| compound | symmetry | case | theory | energy in PBEsol above the mixture of its competing phases [meV per atom] |
|---|---|---|---|---|
| K5Li2Te2 | P4/nmm, tetragonal | compare: mixture | PBEsol against the same mixture relaxed again | 14 |